Calculated properties

Q: What does DFT (r2SCAN) give for CsLi2TlI4 (space group P-4m2)?
A: The density ρ is 4.68 g/cm³, the E_hull (compound itself excluded from the hull) is 27 meV per atom and the energy of cohesion is 2.67 eV/atom.

Task: estimate the DFT (PBEsol) result for Mo2AlN (space group P63/mmc).
Answer: DOS near EF (about ±0.2 eV) 0.787 states/eV per atom

Q: What does DFT (r2SCAN) give for SrGa3Sn (space group I4mm)?
A: The ΔHf is -0.39 eV/atom.

Q: What does DFT (r2SCAN) give for Ti2O3S (space group Cm)?
A: The ΔHf is -2.84 eV/atom.

Task: estimate the DFT (r2SCAN) result for CaLa4Si3O13 (space group P63).
Answer: volume per atom 13.7 Å3/atom

Q: What does DFT (r2SCAN) give for Ti4In2CN (space group P-3m1)?
A: The electrical resistivity due to phonon scattering at 300 K in the direction of highest conductivity, calculated with r²SCAN is 20.35 micro-ohm cm, the maximum-to-minimum directional resistivity ratio from the r²SCAN functional is 2.5, the phonon-limited resistivity at 77 K from the Ziman formula (r2SCAN) is 2.16 micro-ohm cm, the r2SCAN relative temperature coefficient of the electron-phonon resistivity, d(ln ρ)/dT, at 300 K is 0.423 % per K, the Drude momentum relaxation time at T = 300 K calculated with r²SCAN is 20.0 fs and the plasma energy ħω_p (r2SCAN) is 3.10 eV.

Task: estimate the r²SCAN0 result for MgB2O4 (space group C2).
Answer: calculated bandgap 10.23 eV

Task: estimate the WC result for half-Heusler LuPdSb (space group F-43m).
Answer: calculated bandgap 0.16 eV